DFT (r2SCAN) predicts that Au6SnSb (I4/mmm) has a volume of 19.5 Å³/atom.
PBEsol+DMFT predicts that Ni$_{6}$MnTiSc$_{4}$ (P-3m1) has a largest lasting moment of a d shell in the paramagnet of 2.802 μB and a largest instantaneous moment of a d shell of 3.131 μB.
DFT (PBEsol) predicts that Zr2TiSi6 (C222) has a bulk modulus of 144 GPa.
r2SCAN with HSE06 band edges gives carbon substituting for oxygen in Ag$_{10}$Si$_{4}$O$_{13}$ (P-1) (Wyckoff 2i, x = 0.18, y = 0.12, z = 0.22, at equilibrium with the decomposition phases) a formation energy with Fermi level at valence band top (charge -2) of 12.50 eV.